First-principles data

MnSrSb2 (#129) by DFT (LDA) (remark: not the ground state) → net moment 3.00 μB/formula unit
KMnCl3 (Pnma) by r2SCAN+rVV10 → net moment per formula unit 0.00 μB
HfCa2O4 (#55) by DFT-r2SCAN → net magnetic moment 0.00 μB/formula unit
Ga2Hg2K (#139) by DFT-PBE → net magnetic moment per formula unit 0.00 μB
RuTcVNb (#216) by DFT-PBEsol → total magnetic moment per formula unit 0.00 μB
L12 Pd3Y by revPBE+D3 → magnetic moment 0.00 μB/formula unit
CaFe3O(PO4)3 (P21/m) by r2SCAN+U → magnetic moment 5.0 μB per formula unit
NiPtFe4 (#191) by OFR2 (remark: another spin order may be lower) → net magnetic moment per formula unit 9.58 μB
Mg8Cu16PbSi7Se24S8 (#8) by r2SCANh → net magnetic moment 0.00 μB per formula unit
NpOCl (#166) by r2SCAN+rVV10 → total magnetic moment per formula unit 0.00 μB
Ag2SiSe3 (Cmc21) by r2SCAN+rVV10 → net moment 0.00 μB per formula unit
Ti2N2S (#194) by DFT-r2SCAN → net moment per formula unit 0.00 μB
BiAlCu2O6 (#146) by rSCAN (remark: another spin order may be lower) → magnetic moment 2.01 μB per formula unit
RhIr2Cr (#119) by r2SCAN+rVV10 (remark: another spin order may be lower) → magnetic moment 1.79 μB/formula unit
Ba3B12O2 (#139) by DFT-r2SCAN → net moment 0.00 μB/formula unit
CuY3As2O2 (#11) by r2SCAN+rVV10 → magnetic moment per formula unit 0.00 μB
Mg3K6As4S12 (#220) by DFT-HSE06 → net moment 0.00 μB/formula unit
Sn2ZnCuCa2 (#156) by DFT-r2SCAN → total spin moment 0.00 μB per formula unit
MgMn3SeSTe2 (Pm) by DFT-PBEsol (remark: not the ground state) → net moment per formula unit 14.84 μB
Rh2Zr3LiN (#227) by DFT-r2SCAN → magnetic moment 0.00 μB per formula unit
PtNi2V (#123) by DFT-r2SCAN (remark: the magnetic order is undecided) → net moment 0.00 μB/formula unit
La5Te7 (#12) by r2SCAN+rVV10 → magnetic moment per formula unit 0.00 μB
NiPd2Cu5 (I4/mmm) by DFT-r2SCAN (remark: the magnetic order is undecided) → net magnetic moment 0.00 μB per formula unit
InAg4Li4 (#139) by DFT-r2SCAN → total magnetic moment 0.00 μB/formula unit